Computed values

Calculations on holes in LuAuSi (P-6m2) with HSE06 with spin–orbit coupling yield a maximum PF/τ at 300 K of 0.0052 ×10¹⁰ W/(m K² s), a maximum PF/τ at 600 K of 0.26 ×10¹⁰ W/(m K² s) and a maximum PF/τ at 900 K of 1.6 ×10¹⁰ W/(m K² s).
With r2SCAN, we obtain for YTaPd2Sn2 (Pmn21) a mean atoms-in-molecules (AIM) basin volume for Y of 15.7 Å3, a mean atoms-in-molecules (AIM) basin volume for Ta of 17.2 Å3, a mean atoms-in-molecules (AIM) basin volume for Pd of 23.1 Å3 and a mean atoms-in-molecules (AIM) basin volume for Sn of 25.7 Å3.
With r2SCAN, we obtain for orthorhombic KBa<sub>2</sub>GaO<sub>4</sub> (Pnma, orthorhombic) (temperature: 300) a lattice thermal conductivity κ<sub>L</sub> in the c direction at 300 K from the phonon BTE with the r2SCAN functional of 1.34 W/m·K.
Experiment gives ErMnO3 (hexagonal, P63cm) a density of 7.282 g/cm³ (X-ray diffraction). Calculations on ErMnO3 (Pnma) with HSE06 yield a crystallographic density D<sub>x</sub> of 8.10 g/cc.
Calculations on hexagonal Hf<sub>2</sub>ZnC (P6<sub>3</sub>/mmc, hexagonal) with BEEF-vdW yield an average DOS within approximately ±0.2 eV of the Fermi level of 0.596 states/eV per atom.
With r2SCAN, we obtain for Cu4Au3Zn4 (Immm) a mean atoms-in-molecules (AIM) basin volume for Cu of 12.1 Å3, a mean atoms-in-molecules (AIM) basin volume for Au of 18.9 Å3 and a mean atoms-in-molecules (AIM) basin volume for Zn of 12.1 Å3.
With r2SCAN, we obtain for cubic GaAl<sub>3</sub>N<sub>4</sub> (P-43m, cubic) (temperature: 300) a r2SCAN-BTE phonon thermal conductivity at 300 K, maximised over all directions of 123.26 W/m·K, an isotope-pure κ<sub>ph</sub> at T = 300 K, averaged over directions (BTE, r2SCAN) of 129.08 W/m·K, a four-phonon scattering rate of heat-carrying phonons normalized to their total rate at 300 K (Boltzmann equation, r2SCAN functional) of 1.6 %, a thermal-conductivity-weighted median phonon mean free path at 300 K from r2SCAN BTE calculations of 244.8 nm, a lattice contribution to the thermal conductivity along a at 300 K (Boltzmann transport, r2SCAN functional) of 123.26 W/m·K and a κ<sub>L</sub> along b at 300 K (r2SCAN, phonon BTE) of 123.26 W/m·K.
Calculations on Cs3LaNp2Te6 (C2/m) with r2SCAN+rVV10 yield a magnetization M of 0.00 μ_B/atom.
With r2SCAN, we obtain for rhombohedral Hf<sub>4</sub>MoC<sub>3</sub>N<sub>2</sub> (R-3m, rhombohedral) a magnetization M of 0.00 μ_B/atom.
Calculations on a neutral Si vacancy (site 1 of 7) in TaTi7Si7Ge (Pm) (32-atom cell, from the pure elements) with HSE06 (remark: doubtful: it includes the strain energy of another functional's geometry) yield a formation enthalpy of 2.05 eV.
Calculations on Cu2BeSiSe4 (I-42m) with DD-RSH-CAM with spin-orbit coupling yield a calculated E<sub>g</sub>^dir − E<sub>g</sub> (DD-RSH-CAM) of 0.07 eV.
Calculations on hexagonal Cr<sub>2</sub>Os<sub>7</sub>C (P-6m2, hexagonal) with r2SCAN yield an enthalpy of formation of 0.05 eV atom⁻¹.
With r2SCAN+U, we obtain for rhombohedral MnHf(SO<sub>4</sub>)<sub>3</sub> (R3c, rhombohedral) an unsigned on-site spin magnetic moment (Mn, w/ SOC) of 4.28 μB.
Calculations on Ag<sub>Hg</sub> in tetragonal AgCuHgSiS<sub>4</sub> (I-4, tetragonal) with r2SCAN with HSE06 band edges yield an unpaired electron count at charge 0 of 1 and an unpaired electron count at charge -1 of 0.00.
Calculations on MoMn3N (Pm-3m) with r2SCAN yield a magnetization M of 0.00 μ_B/atom.
With PBEsol, we obtain for tetragonal HfAl<sub>2</sub>Mn<sub>3</sub> (P4/mmm, tetragonal) (shear strain of +1.8% between the [100] and [001] directions) (remark: doubtful: it relaxed to a cell whose proportions differ from the given one's by over 8%; without LO-TO splitting) a top zone-centre optical mode of 324 cm⁻¹.